[r2SCAN+U on a learned potential's paths] NiSb2O4 [P42/mbc], Ni migration by the vacancy mechanism, charge: 2, path: the easiest that leads in all three directions: migration barrier Em for 3D percolation = 4.46 eV
[r2SCAN+U shifted to the HSE06 gap] Ga1 Mn2 O4 [P4_122, #91]: ordinary-ray index of refraction at a wavelength of 589 nm = 2.18, index of refraction along c at a wavelength of 589 nm = 1.97
[r²SCAN] C2 Hf1 W1 [P6_3/mmc, #194]: ρ = 14.35 g/cm³, energy relative to the most stable decomposition products = 18 meV per atom, cohesive energy (E_coh) = 8.00 eV atom⁻¹, DOS(EF) = 0.03 per eV per atom
[PET-OMat-S (machine-learned potential)] Cu3 Ga1 Ti2 [R-3m, #166]: bulk modulus K = 119 GPa
[HSE06] MgHg2Se3 [Imm2], Hg vacancy (remark: further charges may be stable): (+4/+2) charge transition level above the VBM = 0.04 eV, (+4/+2) charge transition level below the CBM = 0.93 eV, (+2/0) charge transition level above the VBM = 0.43 eV, (+2/0) charge transition level below the CBM = 0.54 eV, (0/-2) charge transition level above the VBM = 0.64 eV, (0/-2) charge transition level below the CBM = 0.33 eV
[r²SCAN] As1 B2 Ba2 F18 H3 [P6_3/mmc, #194] (remark: has imaginary modes): min. phonon freq. (imag. as negative) = -47 cm-1, phonon cut-off frequency ν_max = 2941 cm-1
[PBE0] Hf1 O4 Si1 [I4_1/amd, #141], complex of a nitrogen-for-oxygen substitution and a phosphorus-for-silicon substitution: Eb (positive = bound) for (N_O–P_Si)[+2] formed from N_O[+1] + P_Si[+1] = -0.19 eV, Eb (positive = bound) for (N_O–P_Si)[+1] formed from N_O[0] + P_Si[+1] = 0.23 eV, Eb (positive = bound) for (N_O–P_Si)[0] formed from N_O[-1] + P_Si[+1] = 1.15 eV, Eb (positive = bound) for (N_O–P_Si)[-2] formed from N_O[-1] + P_Si[-1] = 0.22 eV
[r²SCAN] SrMgSi [Pnma], at 600 K: cubic anharmonic force as a percentage of the harmonic force at classical thermal displacements = 25, percent of heat-carrying phonon scattering due to four-phonon processes = 9, percentage of κ_lat carried by phonon coherences = 11
[HSE06+D3(BJ)] Nb2 Te1 [P4/nmm, #129], isolated sheet, 2 layers: WF = 3.81 eV
[r²SCAN] Al1 N2 Y1 [Pna2_1, #33], (010) slab, 7.0 Å film: surface electron affinity χ = 1.64 eV
[r2SCAN+rVV10] C14H12CoF2O6 [P2_1/c, #14]: in-plane hole mass = 8.8 m0, hole density-of-states effective mass = 5.3 m0, 300 K effective density of valence-band states NV = 3e+20 per cm³, valence-band separation Ev1 − Ev2 within the VBM spin channel = 0.00 eV, energy separation between the spin-up and spin-down valence-band maxima = 0.66 eV
[r²SCAN] Mg1 Ni1 Zn1 [I4mm, #107]: CIELAB lightness L* = 73, redness (a*) = 6, yellowness (b*) = -9, CIELAB chroma C* = 11
[r2SCAN with HSE06 band edges] Ge1 Mg2 O4 [Fd-3m, #227], antimony-for-germanium substitution: zero-phonon line (ZPL) for hole capture at q = 0 = 3.75 eV
[r²SCAN] B6 Ba2 O12 Pb1 [R-3, #148]: Ba 5p electron count per atom (filled states) = 5.9, occupied Ba 5p band center relative to the valence band maximum = -10.86 eV, Pb 6s electron count per atom (filled states) = 1.9, occupied Pb 6s band center relative to the valence band maximum = -4.99 eV, Pb 6p electron count per atom (filled states) = 0.8, occupied Pb 6p band center relative to the valence band maximum = -3.43 eV
[r²SCAN] Nb1 Ni1 Pt1 Rh1 [I-4m2, #119]: average interband ε₂ between 800 and 2500 nm = 36
[r2SCAN+rVV10] Sr2CaPbS4 [P2/m]: convex hull distance ΔE_hull = 25 meV per atom, cohesive energy (E_coh) = 4.70 eV atom⁻¹, ρ = 4.40 g/cm³, ΔEf with SOC = -1.982 eV atom⁻¹